{"formula": "antifluorite sodium selenide", "sg": "Fm-3m, cubic", "xc": "MS2", "unit cell volume [Å³]": 308.2, "number of formula units Z": 4, "volume per atom [Å³]": 25.68}
{"formula": "c-zirconium(IV) nitride", "sg": "I-43d, cubic", "xc": "MACE-MPA-0 (machine-learned potential)", "unit cell volume (Z = 4) [Å³]": 310.7, "volume per atom [Å³]": 11.10}
{"formula": "monoclinic AlMgNaTe4Zn", "sg": "Pc, monoclinic", "xc": "r2SCAN", "unit cell volume (Z = 2) [Å³]": 524.8}
{"formula": "LiZn3Ti2V2N8", "sg": "P-4", "xc": "r2SCAN", "unit cell volume (16 atoms) [Å³]": 184.8}
{"formula": "tetragonal KO6SrTa2", "sg": "P4/mmm, tetragonal", "xc": "r2SCAN+rVV10", "unit cell volume [Å³]": 128.1, "number of formula units Z": 1}
{"formula": "orthorhombic CNTaV", "sg": "Pmm2, orthorhombic", "xc": "MACE-MPA-0 (machine-learned potential)", "unit cell volume (Z = 2) [Å³]": 81.04, "volume per atom [Å³]": 10.13}
{"formula": "rhombohedral Cu5Mg", "sg": "R32, rhombohedral", "xc": "EAM (force field)", "unit cell volume (hexagonal axes) [Å³]": 250.7, "number of formula units Z": 3}
{"formula": "cubic CN7Ti8", "sg": "Fm-3m, cubic", "xc": "r2SCAN", "unit cell volume (Z = 4) [Å³]": 611.2}
{"formula": "Na2NiO3", "sg": "C2/m", "xc": "HSE06", "unit cell volume (Z = 4) [Å³]": 240.0}
{"formula": "triclinic ruthenium tetraphosphide", "xc": "r2SCAN", "unit cell volume (15 atoms) [Å³]": 234.1}
{"formula": "rhombohedral CaF4Pb", "sg": "R-3m, rhombohedral", "xc": "PET-MAD-S 1.6 (machine-learned potential)", "unit cell volume (hexagonal axes) [Å³]": 557.4, "number of atoms in the cell": 36}
{"formula": "rhombohedral CuNi3", "sg": "R-3m, rhombohedral", "xc": "r2SCAN", "unit cell volume (hexagonal axes, 12 atoms) [Å³]": 128.6}
{"formula": "tetragonal CdMoTa2", "sg": "P4/mmm, tetragonal", "xc": "vdW-DF-C09", "unit cell volume (4 atoms) [Å³]": 70.26}
{"formula": "orthorhombic AgCNO", "sg": "Cmcm, orthorhombic", "xc": "rVV10", "unit cell volume (16 atoms) [Å³]": 244.9}
{"formula": "Zr3Te4S2", "sg": "C2/m", "xc": "rev-vdW-DF2", "unit cell volume [Å³]": 508.5, "number of atoms in the cell": 18}
{"formula": "tetragonal AlIr2O6", "sg": "P42/mnm, tetragonal", "xc": "r2SCAN", "unit cell volume [Å³]": 180.5, "number of formula units Z": 2}
{"formula": "OsTe2", "sg": "Pnnm", "xc": "r2SCAN+rVV10", "unit cell volume (6 atoms) [Å³]": 137.9}
{"formula": "monoclinic As2Cu2LaO4Te2", "sg": "C2/m, monoclinic", "xc": "r2SCAN", "unit cell volume [Å³]": 427.7, "number of formula units Z": 2}
{"formula": "BaPdInAl2", "sg": "I4mm", "xc": "PBEsol", "unit cell volume (Z = 2) [Å³]": 232.5}
{"formula": "orthorhombic Ge2HfSi2Ti", "sg": "F222, orthorhombic", "xc": "MACE-MPA-0 (machine-learned potential)", "unit cell volume [Å³]": 382.7, "number of atoms in the cell": 24}
{"formula": "LiPu2S3", "sg": "Immm", "xc": "r2SCAN", "unit cell volume (Z = 2) [Å³]": 269.5, "volume per atom [Å³]": 22.46}
{"formula": "tetragonal strontium hafnium sulfide (SrHfS3)", "sg": "I4/mcm, tetragonal", "xc": "HSE06", "unit cell volume (20 atoms) [Å³]": 465.6, "volume per atom [Å³]": 23.28}
{"formula": "orthorhombic Mg4O5Zn", "sg": "Immm, orthorhombic", "xc": "MACE-MPA-0 (machine-learned potential)", "unit cell volume [Å³]": 195.0, "number of formula units Z": 2}
{"formula": "hexagonal cesium calcium bromide (CsCaBr3)", "sg": "P63/mmc, hexagonal", "xc": "PBE", "unit cell volume [Å³]": 400.2, "number of formula units Z": 2}
{"formula": "ThCr2Si2-type Ir2Si2Y", "xc": "r2SCAN", "unit cell volume [Å³]": 163.9, "number of atoms in the cell": 10}
{"formula": "InAl3P2As2", "sg": "Cm", "xc": "SCAN+rVV10", "unit cell volume [Å³]": 362.4, "number of formula units Z": 2}
{"formula": "Hg4Sn3PbS4", "sg": "P3m1", "xc": "rev-vdW-DF2", "unit cell volume (12 atoms) [Å³]": 341.3, "volume per atom [Å³]": 28.44}
{"formula": "orthorhombic Bi2Se4Sn", "sg": "F222, orthorhombic", "xc": "PBEsol", "unit cell volume (Z = 4) [Å³]": 796.9, "volume per atom [Å³]": 28.46}
{"formula": "tetragonal BeCuGaHgTe4", "sg": "I-4, tetragonal", "xc": "r2SCAN+rVV10", "unit cell volume [Å³]": 436.8, "number of formula units Z": 2}
{"formula": "tetragonal ReTa2Te2", "sg": "I4/mmm, tetragonal", "xc": "r2SCAN+rVV10", "unit cell volume (10 atoms) [Å³]": 218.0, "volume per atom [Å³]": 21.80}
{"formula": "Ag2Se", "sg": "Cmcm", "xc": "PBEsol", "unit cell volume (Z = 4) [Å³]": 260.0}
{"formula": "orthorhombic Au6La5Y", "sg": "Immm, orthorhombic", "xc": "r2SCAN", "unit cell volume (Z = 2) [Å³]": 626.9, "volume per atom [Å³]": 26.12}